According to r²SCAN, RuTiZr (space group P4/nmm, tetragonal) has a free-carrier plasma frequency of 4.01 eV, an rms Fermi velocity ⟨v_F²⟩^(1/2) of 3.35 ×10⁵ m/s, a bulk resistivity × electron mean free path of 11.0 ×10⁻¹⁶ Ω m², a lowest plasma frequency ωp of 2.68 eV, a maximum Drude plasma frequency of 4.53 eV and a ρ × λ (best axis) of 8.61 ×10⁻¹⁶ Ω m².

According to HSE06, the (100) surface plane of Al2InAs2Sb (space group I-4m2, tetragonal) (6.3 Å thick layer) has an average nearest-neighbor distance of 2.533 Å, a separation of the film's two opposite outermost atomic planes of 4.839 Å and a shortest interatomic distance of 2.446 Å.

According to r²SCAN, Ga2InAgSc4 (space group R-3m, rhombohedral) has a real part of the dielectric constant at a wavelength of 633 nm of 1.5 and an optical dielectric constant (imaginary part, 633 nm) of 20.

At the r2SCAN with HSE06 band edges level, Fe on Zn's site in Sr2ZnS3 (space group Pnma) shows a ZPL of the conduction-band-to-defect transition (initial charge state +1) of 1.92 eV, a Franck–Condon shift for electron capture at charge +1 of 0.46 eV, an average phonon energy ⟨ħω⟩ for electron trapping at a defect of charge +1 of 32 meV, a lower-bound estimate of the Huang–Rhys parameter S for electron trapping in charge state +1 of 14.4, a classical barrier height Eb for radiationless electron capture at defect charge +1 of 1.15 eV and a peak photon energy emitted if electron capture by the +1 charge state is radiative of 1.46 eV.